formula & case & theory & substitutional energy [eV] \\
\hline
D03 Fe$_3$Ga & substitutional Au on the Fe site (next to 4 Fe and 4 Ga), 1/24 substitution & r²SCAN & 0.10 \\